Simulation summary

According to r2SCAN, PPtSn (#14) has an interband onset of 0.42 eV, a sunlight absorbed by an opaque piece of 51 %, a daylight through a 10 nm film of 20 %, a width of hyperbolic range of 0.00 eV and a mean interband ε2 from 800 to 2500 nm of 12.
According to r²SCAN+rVV10, InSnSbSe (R3m) has an interband onset of 0.68 eV, a sunlight absorbed by an opaque piece of 56 %, a daylight through a 10 nm film of 20 %, a width of hyperbolic range of 0.00 eV and a mean interband ε2 from 800 to 2500 nm of 3.5.
According to r2SCAN, AgCuF6Ge (#163) has an interband onset of 6.51 eV, a sunlight absorbed by an opaque piece of 95 %, a daylight through a 10 nm film of 97 %, a width of hyperbolic range of 0.00 eV and a mean interband ε2 from 800 to 2500 nm of 0.41.